Calculated properties

1. Pnma Ni2Si(100) on Fm-3m NdTe(100): r2SCAN+rVV10 interfacial work of separation 2.28 J/m², closest atomic contact across the interface 2.46 Å, Φ(Ni2Si) − Φ(NdTe) 1.54 eV
2. VNi3 (112) (I4/mmm) deposited on nickel disilicide (111) (Fm-3m): r2SCAN+rVV10 interfacial work of separation 3.82 J/m², closest atomic contact across the interface 2.13 Å, Φ(VNi3) − Φ(NiSi2) 0.44 eV
3. F-43m GaSb(110) on I-43d Bi4Si3O12(110): r2SCAN+rVV10 interfacial work of separation 0.45 J/m², closest atomic contact across the interface 1.84 Å, interface dipole (ID) 0.24 eV
4. NbRh3 (100) (Pm-3m) deposited on nickel monoaluminide (110) (Pm-3m): r2SCAN+rVV10 interfacial work of separation 4.25 J/m², closest atomic contact across the interface 2.43 Å, Φ(NbRh3) − Φ(NiAl) -0.213 eV
5. rhodium (100) (Fm-3m) deposited on tungsten carbide (10-10) (P-6m2), coincidence cell 2: r2SCAN+rVV10 interfacial work of separation 5.16 J/m², closest atomic contact across the interface 1.97 Å, Φ(Rh) − Φ(WC) -0.319 eV
6. zirconium (10-11) (P63/mmc) deposited on niobium diselenide (0001) (P63/mmc): r2SCAN+rVV10 interfacial work of separation 3.12 J/m², closest atomic contact across the interface 2.67 Å, Φ(Zr) − Φ(NbSe2) -1.73 eV
7. nickel monoaluminide (110) (Pm-3m) deposited on lanthanum indate (100) (Pnma): r2SCAN+rVV10 (remark: this method failed a lab check: work of separation) interfacial work of separation 1.72 J/m²
8. interface between thallium (0001) and zabuyelite-structured lithium carbonate (001): r2SCAN+rVV10 (remark: this method failed a lab check: a work of adhesion's change between two substrates) interfacial work of separation 0.30 J/m², metal–substrate work of adhesion W_a (not exceeding 2σ_metal) 0.30 J/m², equilibrium wetting angle θ_eq 111 °
9. MgAl2C2 (0001) (P-3m1) deposited on silicon disulfide (010) (Ibam): r2SCAN+rVV10 interfacial work of separation 0.241 J/m², closest atomic contact across the interface 3.00 Å, interface dipole (ID) 0.242 eV
10. Pt2Si3 (10-10) (P63/mmc) deposited on antimony selenide (100) (Pnma): r2SCAN+rVV10 (remark: this method failed a lab check: work of separation) interfacial work of separation 0.67 J/m²
11. interface between tantalum (110) and Al-terminated 312 MAX-structured titanium aluminum carbide 312 (0001): r2SCAN+rVV10 interfacial work of separation 4.11 J/m², metal–substrate work of adhesion W_a (not exceeding 2σ_metal) 4.11 J/m², equilibrium wetting angle θ_eq 64.1 °, equilibrium interfacial distance d_0 2.28 Å
12. Ca4As2O (001) (I4/mmm) deposited on bismuth germanate (100) (I-43d): r2SCAN+rVV10 interfacial work of separation 1.65 J/m², closest atomic contact across the interface 2.12 Å, interface dipole (ID) -1.61 eV
13. molybdenum disilicide (101) (I4/mmm) deposited on chromium nitride (100) (Fm-3m): r2SCAN+rVV10 (remark: this method failed a lab check: work of separation) interfacial work of separation 2.13 J/m²
14. interface between CuPd (110) and CrB-structured tantalum monoboride (111): r2SCAN+rVV10 interfacial work of separation 4.08 J/m², metal–substrate work of adhesion W_a (not exceeding 2σ_metal) 3.90 J/m², equilibrium wetting angle θ_eq 0 °, equilibrium interfacial distance d_0 1.82 Å
15. V6Si5 (010) (Ibam) deposited on scandium trialuminide (111) (Pm-3m): r2SCAN+rVV10 interfacial work of separation 2.87 J/m², closest atomic contact across the interface 2.48 Å, Φ(V6Si5) − Φ(ScAl3) -0.0809 eV
16. YNiSb (100) (F-43m) deposited on praseodymium oxybromide (001) (P4/nmm): r2SCAN+rVV10 interfacial work of separation 0.42 J/m², closest atomic contact across the interface 2.46 Å, interface dipole (ID) 0.34 eV
17. yttrium antimonide (100) (Fm-3m) deposited on boron arsenate (100) (I-4): r2SCAN+rVV10 (remark: this method failed a lab check: work of separation) interfacial work of separation 0.45 J/m²
18. aluminum phosphide (100) (F-43m) deposited on CaZnF4 (001) (I41/a): r2SCAN+rVV10 interfacial work of separation 2.19 J/m², closest atomic contact across the interface 1.77 Å, interface dipole (ID) 2.44 eV
19. thorium (100) (Fm-3m) deposited on Sr4P2O (001) (I4/mmm): r2SCAN+rVV10 (remark: this method failed a lab check: work of separation) interfacial work of separation 0.87 J/m²
20. magnesium (10-10) (P63/mmc) deposited on nickel arsenide (10-11) (P63/mmc): r2SCAN+rVV10 interfacial work of separation 2.15 J/m², closest atomic contact across the interface 2.43 Å, Φ(Mg) − Φ(NiAs) -0.985 eV
21. Fm-3m Al(111) on Cmc21 WP2(010), fit 2: r2SCAN+rVV10 interfacial work of separation 1.64 J/m², closest atomic contact across the interface 2.35 Å, Φ(Al) − Φ(WP2) -0.936 eV
22. barium nickelate (11-20) (P63/mmc) deposited on aluminum nitride (10-10) (P63mc), coincidence cell 2: r2SCAN+rVV10 interfacial work of separation 1.73 J/m², closest atomic contact across the interface 1.50 Å, interface dipole (ID) -0.181 eV
23. tetrairon nitride (110) (Pm-3m) deposited on tungsten (110) (Im-3m): r2SCAN+rVV10 interfacial work of separation 4.82 J/m², closest atomic contact across the interface 2.45 Å, Φ(Fe4N) − Φ(W) -0.879 eV
24. titanium carbide (100) (Fm-3m) deposited on calcium cyanamide (11-20) (R-3m), coincidence cell 2: r2SCAN+rVV10 (remark: this method failed a lab check: work of separation) interfacial work of separation 0.801 J/m²
25. yttrium platinum antimonide (100) (F-43m) deposited on magnesium oxide (100) (Fm-3m): r2SCAN+rVV10 interfacial work of separation 0.68 J/m², closest atomic contact across the interface 2.28 Å, interface dipole (ID) 1.20 eV
26. Pbam Y4C5(010) on Fm-3m Cu(111): r2SCAN+rVV10 interfacial work of separation 2.44 J/m², closest atomic contact across the interface 1.92 Å, Φ(Y4C5) − Φ(Cu) -2.02 eV
27. tantalum(V) nitride (001) (Cmcm) deposited on RbTmO2 (10-14) (R-3m): r2SCAN+rVV10 interfacial work of separation 1.44 J/m², closest atomic contact across the interface 1.99 Å, interface dipole (ID) 3.04 eV
28. interface between titanium nitride (001) and MnP-structured palladium monosilicide (111): r2SCAN+rVV10 interfacial work of separation 1.57 J/m², metal–substrate work of adhesion W_a (not exceeding 2σ_metal) 1.57 J/m², equilibrium wetting angle θ_eq 97 °, equilibrium interfacial distance d_0 2.09 Å
29. Sb2Te (0001) (P-3m1) deposited on cesium hexachloroplumbate(IV) (111) (Fm-3m): r2SCAN+rVV10 (remark: this method failed a lab check: work of separation) interfacial work of separation 0.32 J/m²
30. SrGa4 (112) (I4/mmm) deposited on cuprous chromite (1-102) (R-3m): r2SCAN+rVV10 (remark: this method failed a lab check: work of separation) interfacial work of separation 1.11 J/m²
31. strontium carbonate (100) (Pnma) deposited on digallium pentatelluride (101) (I4/m): r2SCAN+rVV10 interfacial work of separation 0.39 J/m², closest atomic contact across the interface 1.95 Å, interface dipole (ID) -0.74 eV
32. MgSe2 (100) (Pa-3) deposited on sodium bromide (100) (Fm-3m): r2SCAN+rVV10 interfacial work of separation 0.213 J/m², closest atomic contact across the interface 3.03 Å, interface dipole (ID) 0.995 eV